[r²SCAN] ZrTi2Ni9 (R-3m, rhombohedral): isochoric molar heat capacity at 50 K = 43 J/(mol K), isochoric molar heat capacity at 100 K = 155 J/(mol K), isochoric molar heat capacity at 200 K = 248 J/(mol K), isochoric molar heat capacity at 298 K = 275 J/(mol K), isochoric molar heat capacity at 600 K = 293 J/(mol K), isochoric molar heat capacity at 1000 K = 298 J/(mol K)
[PBEsol+DMFT] TiMoCo6 (Pmm2, orthorhombic): electronic specific heat coefficient = 67.192 mJ/(mol K²)
[r²SCAN+rVV10] Al2GeBr8 (C2/m, monoclinic): entropy of lattice vibrations at 50 K = 111 J/(mol K), entropy of lattice vibrations at 100 K = 229 J/(mol K), entropy of lattice vibrations at 200 K = 383 J/(mol K), entropy of lattice vibrations at 298 K = 482 J/(mol K), entropy of lattice vibrations at 600 K = 668 J/(mol K), entropy of lattice vibrations at 1000 K = 806 J/(mol K)
[PBEsol+DMFT at 600 K with a fixed double counting, paramagnetic] YCoC (P4/mmm, tetragonal): DMFT-calculated electronic gap of the paramagnet = 0.0 eV, DMFT mass enhancement 1/Z = 2.53, electronic specific heat coefficient γ per formula unit from dynamical mean-field theory = 28.0 mJ/(mol K²), maximum DMFT instantaneous local moment √⟨m_z²⟩ = 1.55 Bohr magnetons, largest long-time local moment (z component, paramagnetic DMFT) = 0.70 Bohr magnetons [observed: YCoC (P42/mmc): band gap 0 eV (a metal, no gap), Sommerfeld coefficient 14.01 mJ/(mol K²)]
[PBEsol+DMFT] MnP-type MoAs, applied [001]–[010] shear of +6.75%: electronic specific heat coefficient = 3.248 mJ/(mol K²)
[r²SCAN] Fe3PtP8 (P2/m, monoclinic): E above hull = 91 meV per atom, cohesion energy = 4.33 eV/atom, density of states at the Fermi energy = 0.14 per eV per atom, unrenormalized Sommerfeld coefficient γ0 = 3.8 mJ/(mol K²), mass density = 6.24 g/cm3, ΔHf (incl. SOC) = -0.432 eV/atom
[r²SCAN] TiAg4 (I4/m, tetragonal): E above hull = 72 meV per atom, cohesion energy = 3.18 eV/atom, density of states at the Fermi energy = 0.30 per eV per atom, unrenormalized Sommerfeld coefficient γ0 = 3.55 mJ/(mol K²), mass density = 9.36 g/cm3
[PBEsol+DMFT] MoPtSi (Cmmm, orthorhombic): electronic specific heat coefficient = 4.326 mJ/(mol K²)
[PET-OMat, harmonic, at constant volume, on a structure that the potential relaxed and DFT didn't] KCu2Cl4F (P-1): harmonic phonon heat capacity at 298 K calculated with a machine-learned potential = 186.4 J/(mol K)
[r²SCAN, quasi-harmonic to first order, at constant pressure, with the electrons' part, if any] double perovskite Ba2MnWO6 (Fm-3m, cubic): constant-pressure heat capacity Cp at 300 K computed with the r2SCAN functional = 209 J/(mol K)
[r²SCAN] La2Cu3InAl4 (P-4m2): E above hull = 65 meV per atom, cohesion energy = 4.08 eV/atom, density of states at the Fermi energy = 0.40 per eV per atom, unrenormalized Sommerfeld coefficient γ0 = 9.4 mJ/(mol K²), mass density = 5.80 g/cm3
[r²SCAN] ScNiRuSi2 (I-4m2): E above hull = 32 meV per atom, cohesion energy = 5.69 eV/atom, density of states at the Fermi energy = 0.47 per eV per atom, unrenormalized Sommerfeld coefficient γ0 = 5.50 mJ/(mol K²), mass density = 5.93 g/cm3